DFT results

MACE-MPA-0 (machine-learned potential) run on NaAg3ZrSe4 (space group P-43m) finished: unit cell volume = 257.4 Å³, number of formula units Z = 1
optPBE-vdW run on V5WRu4 (space group P4/mmm) finished: unit cell volume = 138.7 Å³, number of atoms in the cell = 10
MACE-MPA-0 (machine-learned potential) run on FeCo2Sn (space group P4/mmm) finished: unit cell volume = 53.36 Å³, number of atoms in the cell = 4
r2SCANh run on trigonal CsLu4Ga3Sn2O15 (space group P3, #143) finished: unit cell volume (Z = 1) = 378.2 Å³